First-principles data

Boltzmann equation in r²SCAN+U run on Ca2CoTaO6 in R-3, temperature: 300 finished: κl,avg (300 K, phonon BTE, r2SCAN+U) = 2.57 W m⁻¹ K⁻¹, minimum over directions of the lattice thermal conductivity κl at 300 K from Boltzmann transport using r2SCAN with a Hubbard U correction = 2.37 W m⁻¹ K⁻¹, κL,max/κL,min at 300 K from the r²SCAN+U phonon BTE = 1.13